formula; symmetry; case; theory; E(+1/0) - E_VBM [eV]; E_CBM - E(+1/0) [eV]; E(0/−1) - E_VBM [eV]; E_CBM - E(0/−1) [eV]
chalcopyrite ZnSnP2; I-42d; Sn-site Sb (Sb_Sn); r2SCAN with HSE06 band edges; 1.18; 0.49; 1.58; 0.09